| formula | space group | system | functional | remark | result |
|---|---|---|---|---|---|
| PtCu2F6 | C2/c | - | r2SCAN+U+rVV10 | - | local magnetic moment on Cu 0.68 Bohr magnetons |
| AlZnGd3S7 | P63 | - | HSE06 hybrid DFT | - | electronic dielectric constant 6.06; index of refraction (n) 2.46; Δn 0.054; below-bandgap Fresnel reflectance 0.178; electronic polarisability 38.6 Å³ per formula unit |
| BaAgAu2Ga2 | P-3m1 | - | r2SCAN meta-GGA | - | reflectance dip wavelength 460 nm; reflectance at the dip 49 % |
| Ag5NaAu2 | Cmmm | - | GGA-PBEsol | - | transverse wave speed cT in a polycrystalline solid 1.668 km s⁻¹; ΘD (elastic) 217.1 K |
| TmCuW2O8 | P2/c | interstitial S | the study of a defect in HSE06 (with r2SCAN's lattice and size correction) | 4f levels left out | acceptor transition level of the defect above the valence band maximum (HSE06) 1.06 eV; HSE06 energy separation between the deepest defect level and the nearest band edge 1.06 eV |
| Sr2MnPdO6 | R-3m | - | r2SCAN+U | - | magnetization M 0.00 Bohr magnetons per atom |
| Mg5Sb | Cmmm | (100) surface, 8.9 Å film | HSE06 hybrid DFT | doubtful: the k-mesh, or the interpolation on it, may be too coarse | DOS near EF (about ±0.2 eV) 0.359 states/eV per atom |
| Zr2Ru3CoSi2Ge | Amm2 | - | HSE06 hybrid DFT | - | DOS near EF (about ±0.2 eV) 0.342 states/eV per atom |
| η2-CuAl | C2/m | dilute Zn solute | r2SCAN meta-GGA | it replaces Al; with a chemical potential of -0.26 eV for the replaced atom | ΔH_sol (elemental solute reference) -0.16 eV |
| SnMgSb2 | I41/amd | - | r2SCAN+rVV10 | - | volume 27.1 Å3/atom |
| Ca2Sr2P2O | I4/mmm | at 300 K | r2SCAN meta-GGA | - | ω at 50% κph accumulation (100 nm grains) 81 cm⁻¹; ω at 90% κph accumulation (100 nm grains) 303 cm⁻¹ |
| ScCoRu2C | P4/mmm | - | r2SCAN meta-GGA | - | 2p orbital population per C atom (occupied states) 3.3; occupied C 2p band center relative to the Fermi level -5.69 eV |
| AlZn2Ir | I4/mmm | - | r2SCAN meta-GGA | - | EFG Vzz (Zn) -3.36 ×10²¹ V/m²; EFG asymmetry (Zn) 0.00; magnitude of the Zn quadrupole coupling constant 9.91 MHz; highest NQR transition frequency for Zn 2.97 MHz; EFG Vzz (Al) 3.63 ×10²¹ V/m²; EFG asymmetry (Al) 0.00 |
| MgCaGe | P-62m | - | HSE06 + SOC | - | intrinsic Seebeck coefficient at 300 K -179 μV/K; intrinsic Seebeck coefficient at 600 K -114 μV/K; intrinsic Seebeck coefficient at 900 K -111 μV/K |
| NbCuRb2Te4 | Fddd | - | r2SCAN+rVV10 | - | magnetization M 0.00 Bohr magnetons per atom |
| InMnIBr4 | C2/m | - | r2SCAN+U+rVV10 | - | 3d orbital population per Mn atom (occupied states) 5.2; normalized first moment of the occupied Mn 3d projected density of states about the VBM -3.54 eV; 5s orbital population per In atom (occupied states) 0.9; normalized first moment of the occupied In 5s projected density of states about the VBM -6.33 eV; 5p orbital population per In atom (occupied states) 1.4; 5p orbital population per I atom (occupied states) 5.5 |
| Pd2La2SbAs | P-6m2 | - | r2SCAN meta-GGA | - | D(EF) 0.20 per eV per atom |
| KSrNbVO6 | Fddd | - | r2SCAN meta-GGA | - | maximum local magnetic moment 0.73 Bohr magnetons; saturation magnetization 0.00 T; min(E_non-FM) − EFM -6 meV per magnetic atom |
| Ga2BaH2 | P-3m1 | CB electrons | r2SCAN + SOC | The undoped crystal's own electrons and holes change the coefficient by 10 μV/K or more up to 10²⁰ per cm³ at 300 K, up to 10²⁰ at 600 K and up to 10²⁰ at 900 K, and the second set's often at heavier doping and lower temperature too. Those values hang on the overlap, and on giving electrons and holes the same relaxation time. r2SCAN can close a real gap. HSE06 gives these bands no gap | Seebeck coefficient α for a doping density of 1e+18/cm³ at 300 K -16 μV/K; Seebeck coefficient α for a doping density of 1e+19/cm³ at 300 K -17 μV/K; Seebeck coefficient α for a doping density of 1e+20/cm³ at 300 K -22 μV/K; Seebeck coefficient α for a doping density of 1e+21/cm³ at 300 K -24 μV/K |
| monoclinic gallium(III) oxide | - | indium replacing gallium neighboring carbon replacing oxygen (In_Ga–C_O) | r2SCAN meta-GGA | - | lowest energy found relative to the nearest-neighbour configuration for defects 3.64 Å apart in charge state -2 -0.01 eV |
| Mo2NbTi | Fm-3m | - | r2SCAN meta-GGA | - | plasma frequency 7.70 eV; square root of the mean-square Fermi velocity 5.67 ×10⁵ m/s; resistivity–mean free path product (ρλ) 5.22 ×10⁻¹⁶ Ω m² |
| CrCl2 | Pnnm | at 300 K | r2SCAN+U | - | cubic-to-harmonic force ratio in percent at classical thermal displacements 22; percentage of the inverse lifetime of heat-carrying phonons due to four-phonon collisions 35; coherence contribution to lattice thermal conductivity in percent 6 |
| NbTh2B6C3 | P6/mmm | - | r2SCAN meta-GGA | - | worst-axis ρ0λ 27.1 ×10⁻¹⁶ Ω m² |
| zinc thioaluminate (ZnAl2S4) | Fd-3m | nitrogen replacing sulfur (N_S), in the growth that favours it most | r2SCAN with HSE06 band edges | further charges may be stable | formation energy ΔEf with the Fermi level at the center of the bandgap 2.02 eV |
| Ni7Ta | P-6m2 | - | rVV10 | doubtful: it includes the strain energy of another functional's geometry | E_f -0.11 eV atom⁻¹ |
| PbBi6O4(PO4)4 | P-1 | - | r2SCAN shifted to the HSE06 gap | - | long-wavelength refractive index 2.05; electronic dielectric constant 4.20; index of refraction n for 589 nm light 2.10; Δn(λ → ∞) 0.047; birefringence at 589 nm 0.053; Abbe number Vd 31 |
| hexagonal perovskite MgBa3Sb2O9 | - | - | r2SCANh | - | electronic dielectric constant 3.56 |
| Co2Ni5Rh4 | C2/m | - | r2SCAN + SOC | - | spin magnetization 1.03 T |
| Rh2Re | Cmcm | - | r2SCAN meta-GGA | - | E_f -0.19 eV atom⁻¹ |
| Au(100) [Fm-3m] deposited on NbN(10-10) [P-6m2] | - | - | r2SCAN+rVV10 | - | separation work 1.77 J/m²; shortest interatomic distance across the interface 2.22 angstrom; Φ(film) − Φ(substrate) -0.503 eV |
| praseodymium bromide (PrBr3) | P63/m | at 600 K | r2SCAN+rVV10 | - | median mean free path of heat-carrying phonons 5.1 nm; median heat-carrier speed 1.7 km s⁻¹; median τph (heat carriers) 2.6 ps |
| Ruddlesden–Popper Zr2Sr3O7 | Cmc21 | - | DD-RSH-CAM with spin-orbit coupling | - | calculated band gap Eg 6.76 eV |